DFT results

With DFT (PBEsol), we obtain for LuNaS2 (space group R-3m, no. 166) a unit cell volume (hexagonal axes) of 253.9 Å³, a number of atoms in the cell of 12 and a volume per atom of 21.16 Å³.